## Ni2Pt2Al3Si5 (Fmm2)
GGA-PBEsol results
unit-cell volume: 708.3 Å³
number of atoms in the cell: 48
volume per atom: 14.76 Å³

## CN (Pnnm)
mBEEF results
unit-cell volume: 49.21 Å³
number of formula units Z: 4

## zirconium monogermanide (P213)
r²SCAN results
unit-cell volume: 157.2 Å³
number of atoms in the cell: 8

## CaMn2O2(PO4)2 (Fddd)
r²SCAN+U results
unit-cell volume (120 atoms): 1264 Å³

## LaFe2Ge2 (I4/mmm)
r²SCAN results
unit-cell volume (Z = 2): 171.7 Å³

## Ba2SeTe (P4/mmm)
DFT-LDA results
unit-cell volume (4 atoms): 150.6 Å³
volume per atom: 37.66 Å³

## HfSnS2Se2 (P-3m1)
rVV10 results
remark: doubtful: it relaxed to a cell whose proportions differ from the given one's by over 8%
unit-cell volume: 147.6 Å³
number of formula units Z: 1
volume per atom: 24.61 Å³

## PdBi2 (P-3m1)
r²SCAN results
unit-cell volume: 82.65 Å³
number of formula units Z: 1
volume per atom: 27.55 Å³